Ni₅SiAs [P4/mmm, no. 123] by SevenNet-0 (machine-learned potential) => unit cell volume (7 atoms) 83.40 Å³, volume per atom 11.91 Å³
ZnI₂ (zinc iodide) [P-3m1, no. 164] by rVV10 => unit cell volume (3 atoms) 98.10 Å³
intermetallic MnAg₅Al [P4/mmm, no. 123] by HSE06 hybrid DFT => unit cell volume (Z = 1) 128.9 Å³, volume per atom 18.42 Å³
Al₂GaBP₄ [Pm, no. 6] by DFT-LDA => unit cell volume 140.6 Å³, number of formula units Z 1
perovskite CuKF₃ [I4/mcm, no. 140] by revPBE+D3 => unit cell volume (Z = 4) 281.2 Å³, volume per atom 14.06 Å³
Cu₄Au₅Ge (copper gold germanide) [P4/mmm, no. 123] by r2SCAN meta-GGA => unit cell volume 152.8 Å³, number of formula units Z 1, volume per atom 15.28 Å³
InAlO₃ (indium aluminum oxide) [P6₃/mmc, no. 194] by r2SCAN meta-GGA => unit cell volume 108.7 Å³, number of atoms in the cell 10
ordered AgIn₀.₅Ga₀.₅S₀.₅Se₁.₅ [P1, no. 1] by r²SCAN+rVV10 => unit cell volume 198.9 Å³, number of atoms in the cell 8, volume per atom 24.86 Å³